First-principles data

compound & symmetry & method & r²SCAN ΔE_ads(H) [eV] \\
\hline
orthorhombic Zr₄CuO₂ (130) surface & #63 & DFT (r2SCAN) & -1.36 \\